Calculations on AlBN2 [R3m] (-1% uniaxial strain along [0001]) with DFT-PBEsol yield a strain energy per atom of 1.702 meV per atom and a uniaxial stress (tension positive) of -6.473 GPa.
With DFT-PBEsol, we obtain for MgCaO2 [R-3m] a V/N of 11 Å³/atom.